DFT results

Calculations on AlN(10-10) surface (AlN termination above AlN) with r²SCAN yield a shift of the outer Al atoms toward the vacuum, relative to the slab midplane of -0.26 Å and a shift of the outer N atoms toward the vacuum, relative to the slab midplane of -0.05 Å.

Calculations on CaIr$_2$P$_2$(10-10)/CdTe(110) with r2SCAN+rVV10 with HSE06 band edges yield a valence band offset ΔE$_v$ (positive if lower in CdTe) of 1.08 eV and a conduction band offset ΔE$_c$ (positive if lower in CdTe) of 0.46 eV.

With HSE06 + SOC, we obtain for holes in the valence band of AgC$_3$N$_2$H$_6$S in #2 a Seebeck coefficient α for a doping density of 1e+18/cm³ at 600 K of 778 μV K⁻¹, a Seebeck coefficient α for a doping density of 1e+19/cm³ at 600 K of 580 μV K⁻¹, a Seebeck coefficient α for a doping density of 1e+20/cm³ at 600 K of 382 μV K⁻¹ and a Seebeck coefficient α for a doping density of 1e+21/cm³ at 600 K of 186 μV K⁻¹.

Calculations on Ca$_3$Ta$_2$O$_8$ in #88 with r²SCAN yield a high-frequency dielectric constant ε$_∞$ (r2SCAN) of 3.88.

Calculations on AgZr$_4$S$_8$ in #216 with r²SCAN yield a volume-normalised absorption cross-section of a small spherical particle in water over 400–700 nm of 8.9 μm²/μm³ and a volume-normalised absorption cross-section of a small spherical particle in water over 700–1350 nm of 2.0 μm²/μm³.

Calculations on electrons in MgAu2O4 in I41/a with HSE06 + SOC yield a Seebeck coefficient α for a doping density of 1e+18/cm³ at 900 K of -794 μV K⁻¹, a Seebeck coefficient α for a doping density of 1e+19/cm³ at 900 K of -596 μV K⁻¹, a Seebeck coefficient α for a doping density of 1e+20/cm³ at 900 K of -398 μV K⁻¹ and a Seebeck coefficient α for a doping density of 1e+21/cm³ at 900 K of -202 μV K⁻¹.

Calculations on the Al$_2$O$_3$/crystalline Nb$_3$Ti interface, with 4.5 O/nm² at the interface with r2SCAN with HSE06 band edges (remark: a learned potential made the glass; doubtful) yield a p-type Schottky barrier height of 4.175 eV.

With r2SCAN + SOC, we obtain for mobile electrons in Bi$_2$SeS$_2$ in #166 (remark: The undoped crystal's own electrons and holes change the coefficient by 10 μV/K or more up to 10¹⁸ per cm³ at 600 K and up to 10¹⁹ at 900 K, and the second set's often at heavier doping and lower temperature too. Those values hang on the gap, and on giving electrons and holes the same relaxation time. r2SCAN usually makes a gap too narrow. HSE06 gives these bands a gap of 0.62 eV) a (S²σ/τ)_max at T = 300 K of 2.9 ×10¹⁰ W/(m K² s), a (S²σ/τ)_max at T = 600 K of 7.9 ×10¹⁰ W/(m K² s) and a (S²σ/τ)_max at T = 900 K of 12 ×10¹⁰ W/(m K² s).

Calculations on BaIn$_2$Se$_4$(001) surface in #70 with r2SCAN+rVV10 yield a surface energy γ of 0.51 J m⁻².

Calculations on CsTlO$_2$ in #166 (-2.25% biaxial strain in the (0001) plane) with GGA-PBEsol yield a static dielectric constant κ of 15.8.

Calculations on Rb$_2$PbZnI$_6$ in #146 with r2SCAN+rVV10 yield an E$_{hull}$ of 94 meV atom⁻¹, a cohesive energy of 2.55 eV/atom, a volumetric mass density of 4.42 g/cm3 and a formation enthalpy with spin-orbit coupling of -1.007 eV/atom.

With r2SCAN + SOC, we obtain for holes in the valence band of BaMg$_2$O$_3$ in #71 a (S²σ/τ)_max at T = 300 K of 14 ×10¹⁰ W/(m K² s), a (S²σ/τ)_max at T = 600 K of 43 ×10¹⁰ W/(m K² s) and a (S²σ/τ)_max at T = 900 K of 70 ×10¹⁰ W/(m K² s).

With HSE06 + SOC, we obtain for holes in the valence band of MgB$_2$O$_4$ in #15 a (S²σ/τ)_max at T = 300 K of 26 ×10¹⁰ W/(m K² s), a (S²σ/τ)_max at T = 600 K of 35 ×10¹⁰ W/(m K² s) and a (S²σ/τ)_max at T = 900 K of 37 ×10¹⁰ W/(m K² s).

With r²SCAN, we obtain for Ca$_5$Pt$_3$ in #140 an average Bader volume of Ca of 14.8 Å³ and an average Bader volume of Pt of 39.9 Å³.

With r²SCAN, we obtain for MgZrRh$_2$(110) surface in #225 a surface energy γ of 1.89 J m⁻².

Calculations on LiSn$_2$SeS$_3$ in #166 with r²SCAN yield an absorptive part of the interband relative permittivity at 0.5 eV of 3.0, an absorptive part of the interband relative permittivity at 0.75 eV of 2.5, an absorptive part of the interband relative permittivity at 1 eV of 0.78, an absorptive part of the interband relative permittivity at 1.25 eV of 0.15, an absorptive part of the interband relative permittivity at 1.5 eV of 0.00 and an absorptive part of the interband relative permittivity at 2 eV of 0.18.